Simulation summary

CaBe₂N₂ (space group I4/mcm); PBEsol; entropy at 298.15 K: 68.55 J/(mol K)
Pt2ZnAl2 (space group P4/mbm); r2SCAN; convex hull distance ΔE_hull: 113 meV per atom; atomization energy per atom: 4.81 eV/atom; DOS at the Fermi level: 0.23 per eV per atom; bare Sommerfeld coefficient: 2.75 mJ/(mol K²); crystallographic density D_x: 11.08 g/cm3; spin-orbit-corrected formation energy per atom: -0.785 eV/atom
Ca₂Pd₃PtGe₄ (space group P4̄m2); r2SCAN; convex hull distance ΔE_hull: 35 meV per atom; atomization energy per atom: 4.49 eV/atom; DOS at the Fermi level: 0.44 per eV per atom; bare Sommerfeld coefficient: 10.4 mJ/(mol K²); crystallographic density D_x: 7.83 g/cm3; spin-orbit-corrected formation energy per atom: -0.719 eV/atom
CoPd₂Al₈ (space group C2/m); r2SCAN; convex hull distance ΔE_hull: 68 meV per atom; atomization energy per atom: 4.23 eV/atom; DOS at the Fermi level: 0.26 per eV per atom; bare Sommerfeld coefficient: 6.8 mJ/(mol K²); crystallographic density D_x: 4.84 g/cm3
Mn₄P₆ON₁₂ (space group I4̄3m); r2SCAN; Cv (T = 50 K): 34 J/(mol K); Cv (T = 100 K): 115 J/(mol K); Cv (T = 200 K): 248 J/(mol K); Cv (T = 298 K): 343 J/(mol K); Cv (T = 600 K): 483 J/(mol K); Cv (T = 1000 K): 536 J/(mol K)
MoNi5 (space group P-62m); r2SCAN; convex hull distance ΔE_hull: 44 meV per atom; atomization energy per atom: 4.81 eV/atom; DOS at the Fermi level: 1.09 per eV per atom; bare Sommerfeld coefficient: 15.42 mJ/(mol K²); crystallographic density D_x: 9.64 g/cm3
Ni₃Al₄:Zn (5 Zn_Ni per 24 Ni sites); r2SCAN (remark: it fails the test of stability); excess volume relative to the pure elements: -3.52 %; enthalpy of formation: -0.493 eV/atom; signed distance to the convex hull of competing phases (negative if stable): 0.053 eV/atom
yellow-phase CsSnI3 (space group Pnma); r2SCAN+rVV10; entropy of lattice vibrations at 50 K: 80.0 J/(mol K); entropy of lattice vibrations at 100 K: 153.5 J/(mol K); entropy of lattice vibrations at 200 K: 236.5 J/(mol K); entropy of lattice vibrations at 298 K: 285.5 J/(mol K); entropy of lattice vibrations at 600 K: 372.5 J/(mol K); entropy of lattice vibrations at 1000 K: 436.0 J/(mol K)
AgCoMnCl₆ (space group P3̄1c); r2SCAN+U; convex hull distance ΔE_hull: 26 meV per atom; DOS at the Fermi level: 0.31 per eV per atom; bare Sommerfeld coefficient: 6.66 mJ/(mol K²); crystallographic density D_x: 3.66 g/cm3
RhPtZnIn (space group Pmmm); PBEsol+DMFT; γ_el: 2.560 mJ/(mol K²)
Y₂Ga₃ (space group Fdd2); r2SCAN; convex hull distance ΔE_hull: 66 meV per atom; atomization energy per atom: 4.05 eV/atom; DOS at the Fermi level: 0.62 per eV per atom; bare Sommerfeld coefficient: 7.30 mJ/(mol K²); crystallographic density D_x: 6.01 g/cm3
La₅IrGa₂ (space group Pbam); r2SCAN; convex hull distance ΔE_hull: 0.0 meV per atom; atomization energy per atom: 4.68 eV/atom; DOS at the Fermi level: 0.87 per eV per atom; bare Sommerfeld coefficient: 16.32 mJ/(mol K²); crystallographic density D_x: 7.16 g/cm3; spin-orbit-corrected formation energy per atom: -0.619 eV/atom
Na6AgCl8 (space group Fm-3m); r2SCAN; convex hull distance ΔE_hull: 16 meV per atom; atomization energy per atom: 3.08 eV/atom; DOS at the Fermi level: 0.42 per eV per atom; bare Sommerfeld coefficient: 14.8 mJ/(mol K²); crystallographic density D_x: 2.53 g/cm3
WFe₅ (space group F4̄3m); r2SCAN; convex hull distance ΔE_hull: 171 meV per atom; atomization energy per atom: 5.04 eV/atom; DOS at the Fermi level: 0.94 per eV per atom; bare Sommerfeld coefficient: 13.26 mJ/(mol K²); crystallographic density D_x: 10.34 g/cm3; spin-orbit-corrected formation energy per atom: 0.175 eV/atom
Ni₂AuSn₄ (space group R3̄m); r2SCAN; convex hull distance ΔE_hull: 0.0 meV per atom; atomization energy per atom: 3.86 eV/atom; DOS at the Fermi level: 0.36 per eV per atom; bare Sommerfeld coefficient: 5.95 mJ/(mol K²); crystallographic density D_x: 9.51 g/cm3; spin-orbit-corrected formation energy per atom: -0.182 eV/atom
TiNiGe₂ (space group P4/nmm); r2SCAN; convex hull distance ΔE_hull: 122 meV per atom; atomization energy per atom: 4.71 eV/atom; DOS at the Fermi level: 0.63 per eV per atom; bare Sommerfeld coefficient: 5.92 mJ/(mol K²); crystallographic density D_x: 7.21 g/cm3
InAlO₃ (space group Pnma); r2SCAN; Cv (T = 50 K): 9.5 J/(mol K); Cv (T = 100 K): 29.0 J/(mol K); Cv (T = 200 K): 67.0 J/(mol K); Cv (T = 298 K): 90.0 J/(mol K); Cv (T = 600 K): 114.0 J/(mol K); Cv (T = 1000 K): 120.5 J/(mol K)
NiCu₂GeP₄ (space group P1); PET-MAD, harmonic, at constant volume, on a structure that the potential relaxed and DFT didn't; harmonic heat capacity at 298 K by a learned potential: 176.8 J/(mol K)
La2ZnN2 (space group I4/mmm); r2SCAN; convex hull distance ΔE_hull: 121 meV per atom; atomization energy per atom: 4.90 eV/atom; DOS at the Fermi level: 0.34 per eV per atom; bare Sommerfeld coefficient: 4.05 mJ/(mol K²); crystallographic density D_x: 6.83 g/cm3
Ni₅CuGeSi (space group P4/mmm), element: Ge; a learned potential, harmonic, at constant volume, without any electrons' part, on a structure that the potential relaxed and DFT didn't; harmonic heat capacity at 298 K by a learned potential: 182.4 J/(mol K)
orthorhombic YNiO₃ perovskite; r2SCAN+U; convex hull distance ΔE_hull: 0.0 meV per atom; DOS at the Fermi level: 0.12 per eV per atom; bare Sommerfeld coefficient: 1.45 mJ/(mol K²); crystallographic density D_x: 6.12 g/cm3
La₄AsSeS₂ (space group P2/m); r2SCAN+rVV10; convex hull distance ΔE_hull: 10 meV per atom; atomization energy per atom: 5.88 eV/atom; DOS at the Fermi level: 0.45 per eV per atom; bare Sommerfeld coefficient: 8.56 mJ/(mol K²); crystallographic density D_x: 5.95 g/cm3
Sc₃TaCo₄ (space group P4/mmm); r2SCAN; convex hull distance ΔE_hull: 12 meV per atom; atomization energy per atom: 5.16 eV/atom; DOS at the Fermi level: 0.41 per eV per atom; bare Sommerfeld coefficient: 7.76 mJ/(mol K²); crystallographic density D_x: 7.50 g/cm3; spin-orbit-corrected formation energy per atom: -0.295 eV/atom
ZrTa₃Fe₈ (space group R3m); r2SCAN; convex hull distance ΔE_hull: 18 meV per atom; atomization energy per atom: 5.67 eV/atom; DOS at the Fermi level: 0.87 per eV per atom; bare Sommerfeld coefficient: 24.7 mJ/(mol K²); crystallographic density D_x: 10.86 g/cm3; spin-orbit-corrected formation energy per atom: -0.098 eV/atom